LDA run on orthorhombic HfGe2 (Fddd) finished: DOS near E_F (about ±0.2 eV) = 0.335 states/eV per atom
HSE06 run on VTa2N3 (R32) finished: DOS near E_F (about ±0.2 eV) = 0.025 states/eV per atom, modulus of rigidity (Hill average) = 267.6 GPa, aggregate Young's modulus Y (VRH) = 646.5 GPa, elastic tensor component C11 = 685.2 GPa, elastic tensor component C12 = 220.5 GPa, elastic tensor component C13 = 146.2 GPa
PBEsol run on orthorhombic Co2InAg3Ru4 (Amm2), on the lattice of Co2InAg3Cu4 finished: DOS near E_F (about ±0.2 eV) = 1.122 states/eV per atom, spin polarization near E_F = -16.79 %, highest spin moment of any atom = 0.706 μ_B
PBEsol run on orthorhombic Hf2ZrVN4 (Pmmm), at 12 GPa (remark: doubtful: the cells may be in different spin or electronic states, so their differences needn't come from the stated change) finished: DOS near E_F (about ±0.2 eV) = 0.463 states/eV per atom, highest spin moment of any atom = 0.008 μ_B
rSCAN run on Tl2NbBr2I4 (I4/mmm) finished: DOS near E_F (about ±0.2 eV) = 0.717 states/eV per atom
TM run on tetragonal VMo8 (I4/mmm) finished: DOS near E_F (about ±0.2 eV) = 0.550 states/eV per atom
SCAN+rVV10 run on PoSe3 (Im-3m), (001) surface, 14.7 Å film finished: DOS near E_F (about ±0.2 eV) = 0.581 states/eV per atom
r2SCAN+SOC run on monoclinic Ti2MoGeSi5 (C2) finished: DOS near E_F (about ±0.2 eV) = 0.278 states/eV per atom
SCAN+rVV10 run on rhombohedral Au2SnSb (R-3m), (11-20)-oriented surface, 8.1 Å film finished: DOS near E_F (about ±0.2 eV) = 0.500 states/eV per atom
PBEsol run on cubic Ir2CuGa (Fm-3m), on the lattice of Ir2CuAl finished: DOS near E_F (about ±0.2 eV) = 0.987 states/eV per atom, average Fermi velocity = 3.755 10⁵ m/s
optB88-vdW run on hexagonal CuSnBi (P63mc) finished: DOS near E_F (about ±0.2 eV) = 0.426 states/eV per atom
rVV10 run on PtPdSe4 (C2/m), +0.75% biaxial strain in the (100) plane finished: DOS near E_F (about ±0.2 eV) = 0.374 states/eV per atom, elastic strain energy = 1.040 meV atom⁻¹, mean in-plane stress σ_∥ (positive = tensile) = 1.059 GPa
PBEsol run on tetragonal PtPd2Tl (P4/mmm) finished: DOS near E_F (about ±0.2 eV) = 0.891 states/eV per atom, average Fermi velocity = 3.320 10⁵ m/s
rev-vdW-DF2 run on Ta2CSeTe, 2D sheet, two layers, parallel, Te over C finished: DOS near E_F (about ±0.2 eV) = 0.193 states/eV per atom
TASK run on Heusler alloy TiRu2Ge, (110)-oriented surface, 4.3 Å film finished: DOS near E_F (about ±0.2 eV) = 0.566 states/eV per atom
HSE06 run on tetragonal Sc2Cu2In (P4/mbm), (100)-oriented surface, 7.1 Å film (remark: doubtful) finished: DOS near E_F (about ±0.2 eV) = 0.760 states/eV per atom